DFT results

At the DFT-r2SCAN level, Sc5Pd4Ag in P4/mmm shows a formation enthalpy of -0.78 eV per atom.
According to DFT-r2SCAN, PbZn4S5 in I4/mmm has a formation enthalpy of -0.54 eV per atom.
At the PET-MAD-S 1.6 (machine-learned potential) level, YSc4AlN6 in P2/m shows a formation enthalpy of -1.95 eV per atom.
At the HSE06+D3 level, K2BaSb2 in R-3m shows a formation enthalpy of -0.75 eV per atom.